r²SCAN run on Fe3Zn4 (I4/mmm) finished: net magnetic moment μ = 1.15 μB per atom
r²SCAN run on AlWN3 (R-3) finished: net magnetic moment μ = 0.00 μB per atom
r²SCAN run on UPt4Ge12 (Im-3) finished: net magnetic moment μ = 0.12 μB per atom
r²SCAN run on Sc4OsPt3 (Im-3m) finished: net magnetic moment μ = 0.00 μB per atom
r²SCAN run on AgAu2O4 (I41/a) finished: net magnetic moment μ = 0.14 μB per atom
r²SCAN run on MnNi2Ir (P4/mmm) finished: net magnetic moment μ = 1.18 μB per atom
r2SCAN+U run on KCo4(PO4)3 (Pnnm) finished: net magnetic moment μ = 0.30 μB per atom
r2SCAN+rVV10 run on Hf2In2N (P6_3/mmc) finished: net magnetic moment μ = 0.00 μB per atom
PBEsol run on VAu4 (C2/m), +2% biaxial strain in the (100) plane finished: net magnetic moment μ = 0.00 μB per atom; vs experiment: unstrained VAu4 (Ni4Mo type, I4/m): saturation moment per atom 0.184 μB
r2SCAN+rVV10 run on Rb4NaPa3Te8 (R-3m) finished: net magnetic moment μ = 0.00 μB per atom
r²SCAN run on HoMnFeSi2 (Cccm) (remark: 4f moments left out) finished: net magnetic moment μ = 0.00 μB per atom
r²SCAN run on Sr5Cu2O8 (I4/mmm) finished: net magnetic moment μ = 0.00 μB per atom